First-principles data

We ran GGA-PBEsol on monoclinic Cu2HgPbSe2Te2 [#5] and found that its volume is 27.6 Å³ per atom.

We ran DFT-LDA on kotulskite (PdTe) (+2.4% (10-10) biaxial strain, out-of-plane dimension fixed) and found that its density of states within about 0.2 eV of the Fermi level is 0.519 states/eV per atom, its mean Fermi velocity is 5.756 10⁵ m/s, its energy relative to the unstrained cell is 18.36 meV/atom and its mean in-plane stress, positive in tension is 5.603 GPa.

We ran r2SCAN+D3(BJ) on triclinic GeI4Si3Te4 [#1] and found that its mean distance from Ge to its 4 nearest neighbours is 2.532 Å.

When hexagonal Al3CoIrNiZr3 [#174] is calculated with SevenNet-0 (machine-learned potential), the lowest optical phonon at the zone centre (negative if imaginary) is 70.66 cm⁻¹.

We ran r2SCAN+U on triclinic CrMgO7P2 [#2] and found that its energy above hull is 41 meV/atom and its density is 3.21 g/cm³.

We ran r²SCAN on cubic MgPt4Y [#216] and found that its mean Bader basin volume (Y) is 14.5 Å³, its mean Bader basin volume (Mg) is 6.7 Å³ and its mean Bader basin volume (Pt) is 21.5 Å³.

When InNbS2 [P-6m2] is calculated with r²SCAN, the mean Bader basin volume (In) is 26.6 Å³, the mean Bader basin volume (Nb) is 12.9 Å³ and the mean Bader basin volume (S) is 21.9 Å³.

We ran DFT-LDA on Zr3AuZn2 [P4mm] and found that its formation energy is -0.30 eV per atom.

We ran HSE on rhombohedral CeMnNaO6W [#160] and found that its calculated band gap is 2.22 eV.

When a bromine dopant on a tellurium site (Br_{Te}) in rhombohedral SbSiTe3 [#148] (optimal growth conditions for forming the defect) is calculated with r2SCAN+rVV10 with HSE06 band edges, the formation energy with Fermi level at valence band top (charge +1) is 0.38 eV and the formation energy with Fermi level at valence band top (charge -1) is 1.91 eV.

When BaCu2GeS4 [I-42m] is calculated with r2SCAN+SOC, the valence spin splitting is 0.00 meV and the conduction spin splitting is 0.00 meV.

We ran r2SCAN+rVV10 on the (001) facet of triclinic Bi2Br7Cs [#2] (terminated by Br over Br and Bi, from the bulk band edges) and found that its surface electron affinity is 3.69 eV.

We ran HSE06@PBE on monoclinic MgO8Te2Zn [#3] (with the lattice vectors of MgZnW2O8) and found that its calculated band gap is 2.93 eV.

We ran r2SCAN+rVV10 on triclinic C26H14Cl2N2O4 [#2] and found that its electron mass (at 19° from the normal to the ab plane) is 0.62 m_e and its electron mass (at 15° from [11−1]) is 5.4 m_e.

We ran r2SCAN+rVV10 on triclinic C14H13O5P [#2] and found that its electron mass (at 2° from a) is 1.3 m_e.

When orthorhombic B3CoMo [#63] is calculated with r²SCAN, the shear modulus is 186 GPa, the Young's modulus is 467 GPa, the Poisson ratio is 0.26, the density is 7.49 g/cm³, the hydrostatic bulk modulus is 320 GPa and the universal anisotropy index is 0.03.